Computed values

Task: estimate the PBEsol result for Ga8N5P3 [P3m1].
Answer: heat of formation -0.29 eV/atom

Task: estimate the PBEsol result for tetragonal Y2RuNi [P4/mmm].
Answer: heat of formation -0.34 eV/atom

Task: estimate the r2SCAN result for monoclinic ScZr3Mn8 [Cm].
Answer: heat of formation -0.14 eV/atom

Task: estimate the r²SCAN+rVV10 result for HfTe4 [P4/mcc].
Answer: heat of formation -0.58 eV/atom

Task: estimate the BEEF-vdW result for CoPt4Ni3Si4 [Pm] (remark: doubtful: it includes the strain energy of another functional's geometry).
Answer: heat of formation -0.54 eV/atom

Q: What does PET-OMAD-S (machine-learned potential) give for tetragonal Cs2PbBr3I [I4mm]?
A: The heat of formation is -1.48 eV/atom.

Q: What does r2SCAN give for Pb4Cd4S7Se [P3m1]?
A: The heat of formation is -0.61 eV/atom.

Q: What does r2SCAN give for MgZr6Sn [P-6m2]?
A: The heat of formation is -0.19 eV/atom.

Task: estimate the r²SCAN+U result for hexagonal Cu2FeRh3O7 [P63/mmc].
Answer: heat of formation -1.03 eV/atom

Q: What does PBEsol give for orthorhombic Na2FeSnS4 [Fmm2]?
A: The heat of formation is -0.64 eV/atom.

Q: What does r2SCAN give for tetragonal LaYIn2 [P4/mmm]?
A: The heat of formation is -0.59 eV/atom.

Task: estimate the r²SCAN+rVV10 result for ZnCr2Te4 [Fd-3m].
Answer: heat of formation -0.48 eV/atom

Q: What does r²SCAN+D3(BJ) give for orthorhombic SiH3BrClF [Pnma]?
A: The heat of formation is -0.63 eV/atom.

Q: What does LDA give for trigonal RbLaSe2 [P-3m1] (remark: doubtful: it includes the strain energy of another functional's geometry)?
A: The heat of formation is -1.73 eV/atom.

Task: estimate the r²SCAN+rVV10 result for KPb5LuO12 [C2/m].
Answer: heat of formation -1.46 eV/atom

Q: What does r2SCAN give for rhombohedral Li3Tl(NO3)4 [R32]?
A: The heat of formation is -0.88 eV/atom.

Task: estimate the r²SCAN+rVV10 result for chalcopyrite AgGaTe2.
Answer: heat of formation -0.30 eV/atom
Measurements on it find a formation enthalpy of -119.6 kJ/mol (298 K, EMF).

Q: What does PET-OMat-S (machine-learned potential) give for orthorhombic MnPtNi4 [Cmmm]?
A: The heat of formation is -0.14 eV/atom.

Task: estimate the r2SCAN result for rhombohedral Sc4Hf3TaN8 [R-3m].
Answer: heat of formation -2.01 eV/atom

Task: estimate the r2SCAN result for Y3Co2Ni [P4/mmm].
Answer: heat of formation -0.18 eV/atom

Q: What does HSE06 give for cubic Sr4In6O12Te [I-43m]?
A: The heat of formation is -1.87 eV/atom.

Q: What does r2SCAN give for monoclinic Fe4Si5Ge3 [C2]?
A: The heat of formation is 0.10 eV/atom.

Task: estimate the r2SCAN result for monoclinic Ge5F12 [P21/c].
Answer: heat of formation -2.32 eV/atom

Task: estimate the PET-MAD-S 1.6 (machine-learned potential) result for trigonal Zr2CuAsP [P3m1] (SL with (m, n) = (2, 2)).
Answer: heat of formation -1.08 eV/atom

Q: What does r2SCAN give for CaAg2Te2 [P-3m1]?
A: The heat of formation is -0.82 eV/atom.

Q: What does r2SCAN give for orthorhombic La3Zn4Al4 [Immm]?
A: The heat of formation is -0.46 eV/atom.

Q: What does r2SCAN give for hexagonal GaHfTa2N2 [P63/mmc]?
A: The heat of formation is -1.08 eV/atom.

Task: estimate the RPA@r²SCAN result for TiNb2C2 [P4/mbm].
Answer: heat of formation -0.43 eV/atom

Q: What does HSE06 give for Ba3PbO5 [P-43m]?
A: The heat of formation is -2.08 eV/atom.

Task: estimate the r2SCAN result for monoclinic SrC2 [P2/c].
Answer: heat of formation -0.09 eV/atom
When SrC2 (I4/mmm) is measured, the formation enthalpy is -18 kcal/mol (298 K).

Task: estimate the AM05 result for Al5P4Sb [R3m] (remark: doubtful: it includes the strain energy of another functional's geometry).
Answer: heat of formation -0.39 eV/atom

Task: estimate the SCAN result for Ag3PO4 [P-43n].
Answer: heat of formation -1.22 eV/atom
As measured, it has a formation enthalpy of -990 kJ/mol (cubic, 298 K).